{"formula": "Ni2P", "sg": "P-62m", "case": "dilute Sn solute", "xc": "DFT-r2SCAN", "remark": "it replaces P; with a chemical potential of -0.6 eV for the replaced atom", "heat of solution ΔH_sol from the pure element [eV]": 0.92}
{"formula": "Si2Se", "sg": "Pmmn", "xc": "HSE06+D3", "cell volume per atom [Å³/atom]": 20.7}
{"formula": "Ta2HfVN4", "sg": "#99", "case": "in the Ta2NbVN4 lattice", "xc": "r²SCAN+rVV10", "average DOS within approximately ±0.2 eV of the Fermi level [states/eV per atom]": 0.431}
{"formula": "Ba6SrZr(BO3)6", "sg": "#148", "case": "Be_B center, growth conditions most conducive to defect formation", "xc": "r²SCAN with HSE06 band edges", "formation energy (E_F = E_g/2) [eV]": 0.34}
{"formula": "SrCa5", "sg": "#59", "xc": "DFT-r2SCAN", "elastic modulus c11 [GPa]": 20.8, "elastic modulus c12 [GPa]": 14.5, "elastic modulus c13 [GPa]": 15.2, "elastic modulus c22 [GPa]": 32.5, "elastic modulus c23 [GPa]": 2.4, "elastic modulus c33 [GPa]": 33.1}
{"formula": "LiLaNpO5", "sg": "#15", "xc": "r²SCAN+U", "average Bader volume of Li [Å3]": 3.1, "average Bader volume of La [Å3]": 20.2, "average Bader volume of Np [Å3]": 14.0, "average Bader volume of O [Å3]": 16.1}
{"formula": "CaSc2O4", "sg": "Fd-3m", "xc": "r²SCAN+D3(BJ)", "remark": "without LO-TO splitting", "top zone-centre optical mode [1/cm]": 644}
{"formula": "Ti2Ni3", "sg": "#12", "xc": "DFT (LDA)", "calculated energy gap [eV]": 0.00}
{"formula": "CrCoRh4Ga2", "sg": "P4/mmm", "xc": "DFT-r2SCAN", "Ga 4s electron count per atom (filled states)": 1.2, "gallium 4s band centre (filled states only, Fermi level at zero) [eV]": -7.32, "Ga 4p electron count per atom (filled states)": 2.3, "gallium 4p band centre (filled states only, Fermi level at zero) [eV]": -4.02}
{"formula": "Sr4AgF10", "sg": "#166", "xc": "DFT-r2SCAN", "pressure coefficient of the band gap dE_g/dP [meV/GPa]": -14.4, "calculated ∂E_g/∂(ln V) [eV]": 1.09, "calculated logarithmic volume derivative of the minimum direct bandgap [eV]": 1.09, "volume scaling exponent of the magnetic moment": 0.04, "bulk modulus [GPa]": 75.5}
{"formula": "Zr6NiAl2", "sg": "#189", "xc": "DFT-r2SCAN", "unscreened Drude plasma energy [eV]": 3.84, "lowest of the three principal unscreened plasma energies [eV]": 2.34, "lowest plasmon energy [eV]": 16.11, "LSPR quality factor −ε′/ε″ (λ = 633 nm)": 0.01, "α_s (opaque sample) [%]": 42, "visible light transmittance of a 10 nm film [%]": 22}
{"formula": "YAlO3 (yttrium monoaluminate)", "sg": "#167", "case": "conduction electrons", "xc": "r²SCAN + SOC", "thermoelectric power (TEP) at room temperature with doping of 1e+18 per cubic centimetre [uV/K]": -626, "thermoelectric power (TEP) at room temperature with doping of 1e+19 per cubic centimetre [uV/K]": -427, "thermoelectric power (TEP) at room temperature with doping of 1e+20 per cubic centimetre [uV/K]": -231, "thermoelectric power (TEP) at room temperature with doping of 1e+21 per cubic centimetre [uV/K]": -72}